triclinic NH4Sb(PO4)F·H2O in P-1
functional: hybrid DFT (HSE06)
calculated smallest direct band-gap energy Eg,dir: 5.64 eV
calculated Eg^SOC: 5.41 eV
calculated SOC-corrected minimum direct gap: 5.59 eV